Simulation summary

compound, symmetry, functional, result
HfTa3CN3, Pm-3m, DFT (LDA), cell volume V 85.09 Å³; number of formula units Z 1; volume per atom 10.64 Å³
intermetallic PtNi2Al4, R-3m, DFT-PBEsol, "cell volume V (hexagonal axes, 21 atoms) 314.8 Å³"